Formula; Symmetry; Theory; Real part of the relative permittivity at 633 nm; Absorptive part ε2 of the complex permittivity for 633 nm light
Ga2RuMgSc4; #166; r²SCAN; 5.4; 24
Ga7Au2Ca3; #166; r²SCAN; -13; 23
Y3AsTe2; P-3m1; r²SCAN+rVV10; 3.0; 2.2
MoNiP; P-62m; r²SCAN; 7.4; 20
Sc2HfRh3Si3; Amm2; r²SCAN; 5.1; 16
Sr2Ag4Zn3Ga; P-4m2; r²SCAN; -19; 12
sodium nitride; #62; r²SCAN; 5.9; 5.4
SnMo4GeC2; #187; r²SCAN; -7.2; 22
GaIr2Ti2Li2Si; #115; r²SCAN; 27; 12
BaTiCuAs2; I-4m2; r²SCAN; 10; 6.6
AlAgPd6; #123; r²SCAN; -9.2; 18
Au3Pd2Ti; #11; r²SCAN; 7.2; 36
Zn4Au2Sc3; #12; r²SCAN; -5.4; 14
In4ZnAu3Ba2; #115; r²SCAN; -13; 19
ScAg4Sn; P6/mmm; r²SCAN; -7.1; 15
Ir3Rh3Mo2; #6; r²SCAN; 11; 49
In6Rh5; #71; r²SCAN; -2.4; 13
GaPtPdLa; #187; r²SCAN; -2.9; 8.1
Mg2Zn4Ga3; P-1; r²SCAN; -24; 36
Au3Ag2S3; #5; r²SCAN+rVV10; 7.7; 3.1
BiRh2Mg; #139; r²SCAN; -1.6; 23
AsP2; #12; r²SCAN+rVV10; 9.1; 4.4
titanium arsenide; #194; r²SCAN; 3.3; 16
Sn4In2NiSc2; #65; r²SCAN; -1.6; 21